Q: What does r2SCAN+U give for Co2(SO4)3 (space group R-3c)?
A: The mean Bader basin volume (Co) is 7.5 Å³, the mean Bader basin volume (S) is 3.4 Å³ and the mean Bader basin volume (O) is 15.6 Å³.

Task: estimate the DD-RSH-CAM result for substitutional Fe on the Sn site (Fe_Sn) in Ag2HgSnTe3S (space group Cm) (remark: further charges may be stable).
Answer: transition level above valence band (-1/-2) 0.55 eV and transition level below conduction band (-1/-2) 0.09 eV

Q: What does r²SCAN give for NaSm3SiS7 (space group P63)?
A: The strongest infrared line is 250 cm-1, the strongest infrared line's intensity is 981 km/mol, the total infrared intensity is 5478 km/mol and the highest polar longitudinal frequency is 570 cm-1.

Task: estimate the r2SCAN+rVV10 result for C16H19BrO2S (space group P-1).
Answer: theoretical least direct gap 3.35 eV

Task: estimate the r²SCAN result for La4Zn2O (space group I4/mmm).
Answer: bulk modulus 58 GPa

Q: What does GGA-PBEsol give for ScPt2Ga4 (space group R-3m) (remark: without LO-TO splitting)?
A: The highest zone-center phonon frequency is 267 cm-1.

Task: estimate the r2SCAN with HSE06 band edges result for a native Hf interstitial (Hf_i) in Bi6HfO8(PO4)2 (space group C2) (remark: further charges may be stable).
Answer: emission width at 300 K (hole capture at charge +3) 0.64 eV

Q: What does r²SCAN give for GdOsRhSi2 (space group I-4m2)?
A: The theoretical band gap with spin-orbit coupling is 0.00 eV.